DFT (r2SCAN) gives RbGdO2 (space group R-3m) (at 600 K) a phonon frequency at which cumulative κ_lat reaches 50% of the total of 80 1/cm and a phonon frequency at which cumulative κ_lat reaches 90% of the total of 169 1/cm.
r2SCAN+U predicts that CoIn₂TeO₈ (space group Cmmm) (calculated at 300 K) has a phonon frequency at which cumulative κ_lat reaches 50% of the total of 88 1/cm and a phonon frequency at which cumulative κ_lat reaches 90% of the total of 231 1/cm.
r2SCAN+rVV10 gives Mg₄CdTe₅ (space group P3m1) (calculated at 300 K) a phonon frequency at which cumulative κ_lat reaches 50% of the total of 32 1/cm and a phonon frequency at which cumulative κ_lat reaches 90% of the total of 70 1/cm.
r2SCAN+rVV10 predicts that AgAlTeSe (space group I212121) (at 300 K) has a phonon frequency at which cumulative κ_lat reaches 50% of the total of 31 1/cm and a phonon frequency at which cumulative κ_lat reaches 90% of the total of 121 1/cm.
DFT (r2SCAN) gives Ca₂HoTaO₆ (space group P2₁/c) (calculated at 300 K) a phonon frequency at which cumulative κ_lat reaches 50% of the total of 56 1/cm and a phonon frequency at which cumulative κ_lat reaches 90% of the total of 234 1/cm.
DFT (r2SCAN) gives Tb3GaO6 (space group Cmc21) (at 300 K) a phonon frequency at which cumulative κ_lat reaches 50% of the total of 53 1/cm and a phonon frequency at which cumulative κ_lat reaches 90% of the total of 137 1/cm.
r2SCAN+rVV10 gives Ba₃Si₂As₄ (space group C2/c) (calculated at 600 K) a phonon frequency at which cumulative κ_lat reaches 50% of the total of 31 1/cm and a phonon frequency at which cumulative κ_lat reaches 90% of the total of 96 1/cm.
DFT (r2SCAN) gives Cu2ZnSiSe3S (space group Cm) (at 600 K) a phonon frequency at which cumulative κ_lat reaches 50% of the total of 31 1/cm and a phonon frequency at which cumulative κ_lat reaches 90% of the total of 61 1/cm.
r2SCAN+U gives tephroite (manganese orthosilicate) (calculated at 300 K) a phonon frequency at which cumulative κ_lat reaches 50% of the total of 65 1/cm and a phonon frequency at which cumulative κ_lat reaches 90% of the total of 205 1/cm.
DFT (r2SCAN) gives Ca₂Hf₇O₁₆ (space group R-3) (calculated at 600 K) a phonon frequency at which cumulative κ_lat reaches 50% of the total of 61 1/cm and a phonon frequency at which cumulative κ_lat reaches 90% of the total of 152 1/cm.
r2SCAN+rVV10 predicts that Ga₄GeSb₂Se (space group I-42m) (calculated at 600 K) has a phonon frequency at which cumulative κ_lat reaches 50% of the total of 42 1/cm and a phonon frequency at which cumulative κ_lat reaches 90% of the total of 87 1/cm.
r2SCAN+U predicts that Co₅RhO₈ (space group R-3m) (calculated at 600 K) has a phonon frequency at which cumulative κ_lat reaches 50% of the total of 95 1/cm and a phonon frequency at which cumulative κ_lat reaches 90% of the total of 251 1/cm.
r2SCAN+rVV10 predicts that Sn3IrS8 (space group C2/m) (at 600 K) has a phonon frequency at which cumulative κ_lat reaches 50% of the total of 49 1/cm and a phonon frequency at which cumulative κ_lat reaches 90% of the total of 109 1/cm.
r2SCAN+U gives MgFe2O5 (space group Cmcm) (at 600 K) a phonon frequency at which cumulative κ_lat reaches 50% of the total of 83 1/cm and a phonon frequency at which cumulative κ_lat reaches 90% of the total of 276 1/cm.
DFT (r2SCAN) predicts that Y₆RhO₁₂ (space group R-3) (calculated at 600 K) has a phonon frequency at which cumulative κ_lat reaches 50% of the total of 66 1/cm and a phonon frequency at which cumulative κ_lat reaches 90% of the total of 202 1/cm.
r2SCAN+rVV10 predicts that ammoniated mercury (space group Pmma) (calculated at 300 K) has a phonon frequency at which cumulative κ_lat reaches 90% of the total of 126 1/cm.
DFT (r2SCAN) predicts that H-phase Ti₂AlN (calculated at 600 K) has a phonon frequency at which cumulative κ_lat reaches 50% of the total of 174 1/cm and a phonon frequency at which cumulative κ_lat reaches 90% of the total of 272 1/cm.
r2SCAN+U predicts that NiIrSbO6 (space group P42nm) (at 600 K) has a phonon frequency at which cumulative κ_lat reaches 50% of the total of 80 1/cm and a phonon frequency at which cumulative κ_lat reaches 90% of the total of 159 1/cm.
DFT (r2SCAN) gives CaAl4O7 (space group C2/c) (at 300 K) a phonon frequency at which cumulative κ_lat reaches 50% of the total of 84 1/cm and a phonon frequency at which cumulative κ_lat reaches 90% of the total of 288 1/cm.
r2SCAN+rVV10 gives Ba₂La₂Se₅ (space group Cmce) (calculated at 600 K) a phonon frequency at which cumulative κ_lat reaches 50% of the total of 36 1/cm and a phonon frequency at which cumulative κ_lat reaches 90% of the total of 108 1/cm.
DFT (r2SCAN) gives In₃AlP₄ (space group P-43m) (calculated at 600 K) a phonon frequency at which cumulative κ_lat reaches 50% of the total of 49 1/cm and a phonon frequency at which cumulative κ_lat reaches 90% of the total of 76 1/cm.
DFT (r2SCAN) gives MgZrPd₂Bi₂ (space group I-42d) (calculated at 300 K) a phonon frequency at which cumulative κ_lat reaches 50% of the total of 37 1/cm and a phonon frequency at which cumulative κ_lat reaches 90% of the total of 72 1/cm.
DFT (r2SCAN) predicts that SnMoO₄ (space group I4₁md) (calculated at 300 K) has a phonon frequency at which cumulative κ_lat reaches 50% of the total of 90 1/cm and a phonon frequency at which cumulative κ_lat reaches 90% of the total of 199 1/cm.
r2SCAN+rVV10 gives ZrGeTeSe₃ (space group Cmc2₁) (calculated at 600 K) a phonon frequency at which cumulative κ_lat reaches 50% of the total of 38 1/cm and a phonon frequency at which cumulative κ_lat reaches 90% of the total of 88 1/cm.
DFT (r2SCAN) predicts that Ba₂TiOF₆ (space group Cc) (calculated at 300 K) has a phonon frequency at which cumulative κ_lat reaches 50% of the total of 45 1/cm and a phonon frequency at which cumulative κ_lat reaches 90% of the total of 712 1/cm.
r2SCAN+rVV10 predicts that PrTeCl (space group P4/nmm) (at 600 K) has a phonon frequency at which cumulative κ_lat reaches 50% of the total of 67 1/cm and a phonon frequency at which cumulative κ_lat reaches 90% of the total of 186 1/cm.
r2SCAN+rVV10 gives HfZr₂S₆ (space group C2/m) (calculated at 300 K) a phonon frequency at which cumulative κ_lat reaches 50% of the total of 40 1/cm and a phonon frequency at which cumulative κ_lat reaches 90% of the total of 131 1/cm.
r2SCAN+U predicts that Fe₂Ge₃O₈ (space group C2/m) (calculated at 600 K) has a phonon frequency at which cumulative κ_lat reaches 50% of the total of 71 1/cm and a phonon frequency at which cumulative κ_lat reaches 90% of the total of 211 1/cm.
DFT (r2SCAN) predicts that Y₂GaSbO₇ (space group Imma) (calculated at 300 K) has a phonon frequency at which cumulative κ_lat reaches 50% of the total of 67 1/cm and a phonon frequency at which cumulative κ_lat reaches 90% of the total of 254 1/cm.
DFT (r2SCAN) predicts that GeIrSe (space group P2₁) (calculated at 300 K) has a phonon frequency at which cumulative κ_lat reaches 50% of the total of 64 1/cm and a phonon frequency at which cumulative κ_lat reaches 90% of the total of 119 1/cm.
r2SCAN+U gives MgMn₂SnO₆ (space group R3) (calculated at 600 K) a phonon frequency at which cumulative κ_lat reaches 50% of the total of 71 1/cm and a phonon frequency at which cumulative κ_lat reaches 90% of the total of 181 1/cm.
r2SCAN+U gives LiFeSi₂O₆ pyroxene (space group P2₁/c) (calculated at 600 K) a phonon frequency at which cumulative κ_lat reaches 50% of the total of 87 1/cm and a phonon frequency at which cumulative κ_lat reaches 90% of the total of 665 1/cm.